Q: What does HSE give for AlCu2PtSc4 (11-20) in #166 (9.2 Å thick layer)?
A: The vacuum work function is 3.6 eV.

Q: What does r²SCAN give for the (100) surface of Zr4In5 in I4/mmm?
A: The vacuum work function is 3.7 eV.